DFT results

orthorhombic InNi2Sc2 (Cmmm) was studied in DFT-r2SCAN, where its bulk modulus equals 99 GPa.